Calculated properties

PbB4O7 in Pmn2_1, oxygen self-interstitial, under the most favorable growth conditions for the defect; r²SCAN with HSE06 band edges; formation energy with the Fermi level at midgap 4.20 eV
CeAm4N5 in R-3m; DFT (r2SCAN); density of states at the Fermi energy including spin-orbit interaction 1.14 per eV per atom
Be2Ge2AsP3 in C2; r²SCAN + SOC (remark: The undoped crystal's own electrons and holes change the coefficient by 10 μV/K or more up to 10¹⁸ per cm³ at 900 K, and the second set's often at heavier doping and lower temperature too. Those values hang on the gap, and on giving electrons and holes the same relaxation time. r2SCAN usually makes a gap too narrow. HSE06 gives these bands a gap of 1.44 eV); ratio of electrical conductivity to relaxation time along the highest-conductivity axis at 600 K without doping 0.00039 ×10¹⁸ per Ω m s; ratio of electrical conductivity to relaxation time along the highest-conductivity axis at 900 K without doping 0.020 ×10¹⁸ per Ω m s; electrical conductivity divided by relaxation time (undoped, second-best conducting axis, 600 K) 0.00034 ×10¹⁸ per Ω m s; electrical conductivity divided by relaxation time (undoped, second-best conducting axis, 900 K) 0.018 ×10¹⁸ per Ω m s; relaxation-time-normalized conductivity at 600 K (undoped, third-highest principal value) 0.00019 ×10¹⁸ per Ω m s; relaxation-time-normalized conductivity at 900 K (undoped, third-highest principal value) 0.011 ×10¹⁸ per Ω m s
Pb (111)/Mo-terminated MoC (0001) (tungsten carbide type) interface; r²SCAN+rVV10; separation work 2.39 J/m^2; work of adhesion (limited to the metal's work of cohesion) 0.93 J/m^2; contact angle 0 degrees; interfacial distance 2.44 Å
HfZr2Cu4Si4 in Immm; DFT (r2SCAN); Bader volume averaged over Hf sites 14.6 Å³; Bader volume averaged over Zr sites 13.6 Å³; Bader volume averaged over Cu sites 13.0 Å³; Bader volume averaged over Si sites 17.1 Å³
Cu2PF in P-1; r²SCAN+rVV10; density 5.69 g/cc; formation energy with respect to competing phases 65 meV per atom; E_coh per atom 4.03 eV per atom; DOS at the Fermi level 0.26 per eV per atom
LiZnN in F-43m; r²SCAN + SOC (remark: The undoped crystal's own electrons and holes change the coefficient by 10 μV/K or more up to 10¹⁸ per cm³ at 900 K, and the second set's often at heavier doping and lower temperature too. Those values hang on the gap, and on giving electrons and holes the same relaxation time. r2SCAN usually makes a gap too narrow. HSE06 gives these bands a gap of 1.90 eV); intrinsic carrier density at 600 K 1.4e+15 cm^-3; intrinsic carrier density at 900 K 8e+16 cm^-3
Mn8InGa in I4/mmm; DFT (r2SCAN); bulk elastic modulus 78 GPa
C2H8Li2N10O3 in P-1; r²SCAN+rVV10 shifted to the HSE06 gap; n (λ = 589 nm, E nearly ⊥ bc) 1.59; real part of the refractive index at 589 nm with the electric field 29° off the b axis 1.65; refractive index at 36° from [001] at a wavelength of 589 nm 1.79
Bi2ZnTiO6 in Cm; r²SCAN+rVV10; shear modulus G 37.5 GPa; Young modulus 97.5 GPa; Poisson's ratio σ 0.30; density 7.69 g/cc; bulk modulus of elasticity 69.6 GPa; elastic anisotropy index Aᵁ 1.9
V6FePt in Pm-3; r²SCAN + SOC; Fe orbital moment for magnetization along the a axis 0.035 μ_B
Cu2SnCl6 in R3, +3% biaxial strain in the (0001) plane, other dimensions held; HSE06+D3(BJ); theoretical Eg (direct) 2.366 eV; strain-induced change in total energy 8.223 meV per atom; mean biaxial stress (tension positive) 1.842 GPa
SnGe2Cl6 in C2/c; r²SCAN+rVV10; first-neighbor distance r(Ge–Cl) 2.29 Å; first-neighbor distance r(Sn–Cl) 2.59 Å
K4MnF6 in R-3c; hybrid DFT (HSE06); theoretical E_gap 4.94 eV
Ti2NbAl3 in Cmmm; PET-OMAD-S (machine-learned potential); lowest zone-center optical phonon frequency (negative if imaginary) 203.7 cm⁻¹
Zr7As2P2 in Imm2; DFT (r2SCAN); Zr 4d PDOS per atom integrated over occupied states 3.2; occupied Zr 4d band center relative to the Fermi level -1.96 eV; As 4s PDOS per atom integrated over occupied states 1.5; occupied As 4s band center relative to the Fermi level -11.51 eV; As 4p PDOS per atom integrated over occupied states 3.8; occupied As 4p band center relative to the Fermi level -3.62 eV
K4BrCl3 in Cmmm; r²SCAN+rVV10; K 3p PDOS per atom integrated over occupied states 6.0; VBM-referenced center of mass of the occupied K 3p partial DOS -11.18 eV; Br 4p PDOS per atom integrated over occupied states 5.8; VBM-referenced center of mass of the occupied Br 4p partial DOS -0.36 eV; Cl 3p PDOS per atom integrated over occupied states 5.8; VBM-referenced center of mass of the occupied Cl 3p partial DOS -0.78 eV
Y3Rh3InSn2 in Amm2; DFT (r2SCAN) (remark: metallic, and in good metals electrons carry most of the heat); bulk/shear modulus ratio 3.30; longitudinal acoustic velocity 4.39 km s⁻¹; transverse wave speed cT 2.04 km s⁻¹; average sound speed v_avg 2.29 km s⁻¹; Debye temperature 248 K; minimum lattice thermal conductivity κ_min 0.62 W m-1 K-1
Cs2CdGe3S8 in P212121; SCAN; heat of formation -0.82 eV per atom
amorphous Al2O3-TiO2-Ta2O5 (molar ratio 72.6:23:4.4); r²SCAN+rVV10 (remark: a learned potential made the glass); optical relative permittivity ε_opt 3.24; ε(0) 10.8
HfTiZrSn in P4mm; DFT (PBEsol) (remark: doubtful: the cell is unstable against strain in DFT); C11 95.72 GPa; C12 139.9 GPa; C13 89.32 GPa; C33 164.4 GPa; C44 67.30 GPa
interfacial As-site Bi in the Al0.5Ga0.5As/GaAs(001) heterostructure, sheet concentration of 0.78×10¹⁴ atoms/cm²; DFT (r2SCAN); E(solute at interface) − E(solute in bulk GaAs) 0.00 eV; E(solute at interface) − E(solute in bulk Al0.5Ga0.5As) -0.19 eV; band offset shift (Al0.5Ga0.5As − GaAs) 0.00 eV
ScNi5Al7 in Imm2; DFT (r2SCAN); lightness in the CIE L*a*b* color space 76; colour parameter a* 0.00; b* 0.00; CIELAB chroma 0.00
hexagonal CdSe, applied [0001]–[11-20] shear of +4.5%; hybrid DFT (HSE06); theoretical E_gap 1.46 eV; vs lab value: unstrained CdSe (P63mc): band gap 1.7 eV (300 K)